## PdS2 (001) (Pbca) on top of BaTiO3 (100) (P4mm)
r2SCAN+rVV10 with HSE06 band edges results
valence offset (film less substrate): 1.42 eV
conduction offset (film less substrate): -0.96 eV

## AgLaBaSe2S (space group No. 63), hydrogen interstitial
r2SCAN+rVV10 with HSE06 band edges results
transition level above valence band (+1/-1): 1.49 eV
transition level below conduction band (+1/-1): 0.82 eV

## RbVF3 (space group Pm-3m)
r2SCAN+U results
isochoric specific heat at 298 K: 0.572 J/(g K)

## La2CuS4 (space group P21/m)
DFT (r2SCAN) results
mean Bader charge (La): 1.92 e
mean Bader charge (Cu): 0.48 e
mean Bader charge (S): -1.08 e